DFT results

Compound  Space group  Functional  Computed electronic band gap [eV]
ZrTiS2Se2  No. 156  HSE06  0.82
AcMn2H6  No. 191  HSE06  0.00